Formula	Space group	Method	Result
Ba(OH)Br	#62	r2SCAN	elastic modulus c11 50.1 GPa; elastic modulus c12 16.8 GPa; elastic modulus c13 16.0 GPa; elastic modulus c22 58.7 GPa; elastic modulus c23 17.4 GPa; elastic modulus c33 27.7 GPa
KPuCl6	#12	r²SCAN+rVV10	magnitude of the spin contribution to the plutonium magnetic moment in the presence of SOC 2.95 Bohr magnetons
Gd3Au4Al2	C2/m	r2SCAN	magnitude of the spin contribution to the gadolinium magnetic moment in the presence of SOC 7.08 Bohr magnetons
hexagonal nickel arsenide (10-10) on top of bcc tungsten(110)	-	r²SCAN+rVV10	work per unit area to separate the interface into two free surfaces 3.35 J/m2; shortest interatomic distance across the interface 2.49 Å; Φ(film) − Φ(substrate) 0.118 eV
BaCaMg2Sn2	#164	r2SCAN	electric field gradient V_zz at Sn 0.86 ×10²¹ V/m²; EFG asymmetry (Sn) 0.00
LuRuZn4	#216	PBEsol	electronic density of states near the Fermi level (within about 0.2 eV) 0.612 states/eV per atom
Tm-123 (Ba2TmCu3O7)	-	r2SCAN	elastic modulus c11 247 GPa; elastic modulus c12 131 GPa; elastic modulus c13 68.3 GPa; elastic modulus c22 278 GPa; elastic modulus c23 65.2 GPa; elastic modulus c33 158 GPa
P4/mmm MnPt(110) on Ibam Ba2ZnSb2(011)	-	r²SCAN+rVV10	shortest interatomic distance across the interface 2.55 Å; interface dipole (ID) 1.47 eV